compound; space group; theory; result
tetragonal SrPb2SnO; P4/mmm; hybrid DFT (HSE06); lowest optical phonon at the zone centre (negative if imaginary) -126.6 cm⁻¹
NaRbTa2S4; P-3m1; DFT (PBEsol); "lowest optical phonon at the zone centre (negative if imaginary) 41.67 cm⁻¹; mean lattice thermal conductivity at 300 K 14.08 W/(m K); lattice thermal conductivity across the c axis at 300 K 19.50 W/(m K); mean lattice thermal conductivity at 300 K with a single isotope of each element 14.39 W/(m K)"